First-principles data

| Compound | Symmetry | Functional | Result |
|---|---|---|---|
| Zr₂VC₂N | P3̄m1, trigonal | DFT (PBEsol) | volume of the conventional unit cell (6 atoms) 66.39 Å³ |
| ZrSn3Se8 | P-3m1 | PET-OMat-S+D3(BJ) (machine-learned potential) | conventional cell volume 306.5 Å³; number of formula units Z 1 |
| TiMo₃ | P4/mmm, tetragonal | DFT-LDA | unit-cell volume (Z = 1) 59.82 Å³ |
| In₄Se₃S | P3m1, trigonal | PBE+D3(BJ) | cell volume 228.3 Å³; number of formula units Z 1; volume per atom 28.53 Å³ |
| NbAg | Pmma, orthorhombic | rev-vdW-DF2 | unit cell volume (4 atoms) 70.17 Å³ |
| Mg2Zn3CdSe4Te2 | Cm | HISS | unit cell volume (Z = 2) 644.2 Å³; volume per atom 26.84 Å³ |
| La₃Ni₄P₄ | Immm, orthorhombic | r2SCAN+rVV10 | volume of the conventional unit cell 376.9 Å³; number of formula units Z 2 |
| GeSiCSn | Pmm2, orthorhombic | PET-OMat-S (machine-learned potential) | unit cell volume 150.6 Å³; number of atoms in the cell 8 |
| Sn₂Nb₂O₇ | C2/m, monoclinic | DFT-LDA | conventional cell volume 291.6 Å³; number of atoms in the cell 22 |
| TiWO₅ | I4mm, tetragonal | DFT (PBE) | cell volume (Z = 2) 248.7 Å³ |
| NaSCN | Pnma, orthorhombic | r2SCAN meta-GGA | cell volume V (16 atoms) 301.1 Å³ |
| ScTaP₂Cl₂ | P2/m, monoclinic | PBE+D3(BJ) | unit cell volume (6 atoms) 121.4 Å³; volume per atom 20.23 Å³ |
| In₂GaAlAs₄ | Pmm2, orthorhombic | PBE+D3(BJ) | unit cell volume 207.9 Å³; number of formula units Z 1; volume per atom 25.98 Å³ |
| Ba₂TaSnO₆ | Fm3̄m, cubic | r2SCAN meta-GGA | cell volume 602.1 Å³; number of atoms in the cell 40 |
| MgPbCdCuTe₄ | P2/m, monoclinic | DFT (PBEsol) | cell volume (8 atoms) 218.6 Å³ |
| CsAg₂RhF₆ | R3̄, rhombohedral | DFT (PBEsol) | volume of the unit cell (hexagonal axes, Z = 3) 522.4 Å³; volume per atom 17.41 Å³ |